In1 Sc1 Y1 [P6_3/mmc, hexagonal]
functional: DFT-r2SCAN
average QTAIM charge of Y: 1.23 e
average QTAIM charge of Sc: 1.21 e
average QTAIM charge of In: -2.44 e

Co4 Ge7 U3 [I4/mmm, tetragonal]
functional: DFT-r2SCAN
density of states at the Fermi energy: 0.72 per eV per atom

In4 Lu2 O9 [P6_3cm, hexagonal]
functional: DFT-r2SCAN
mass density: 7.83 g/cm³
decomposition energy (negative if stable): 60 meV atom⁻¹
energy of cohesion: 5.35 eV per atom

Cu1 Pd9 Sc2 [P4/mmm, tetragonal]
functional: DFT-r2SCAN
Pd–Cu nearest-neighbor distance: 2.73 Å
closest Pd–Pd contact distance: 2.73 Å
Sc–Pd nearest-neighbor distance: 2.78 Å